Q: What does r2SCAN give for tetragonal LiMn$_{2}$O$_{4}$?
A: The net spin moment is 0.00 μB/atom.

Task: estimate the vdW-DF-cx result for CaSnS2 (I41/amd).
Answer: mass per unit volume 3.94 g/cm³

Task: estimate the r²SCAN+U result for Al1 As1 Cr1 O7 (P1).
Answer: mass per unit volume 3.66 g/cm³ and energy relative to the most stable decomposition products 45 meV/atom

Q: What does r²SCAN, of the electrons alone, at long wavelengths give for O6 P1 Sc1 Si1 (P1)?
A: The refr. index is 1.595 and the birefringence is 0.085.

Q: What does PBE give for a neutral Si monovacancy (site 7 of 15) in Ge1 Si15 (Cm) (supercell size: 48 atoms) (remark: doubtful: the moment doesn't fit the electron count, so bands are partly filled on this k-mesh)?
A: The calculated E$_{LUMO}$ − E$_{HOMO}$ is 0.000 eV.

Q: What does HSE06 give for Cl1 Cs2 Cu4 F11 (C2)?
A: The ΔE$_{f}$ is -1.90 eV atom⁻¹.

Q: What does r²SCAN with independent particles and HSE06's gap, at 589 nm give for Cd1 K6 O4 (P6$_{3}$mc)?
A: The birefringence at 589 nm (if below the direct band gap) is 0.009 and the index of refraction at λ = 589 nm (if hν is below the direct bandgap) is 1.82.

Task: estimate the r2SCAN result for Mg4 N4 Si1 (P$\bar{4}$3m).
Answer: net spin moment 0.00 μB/atom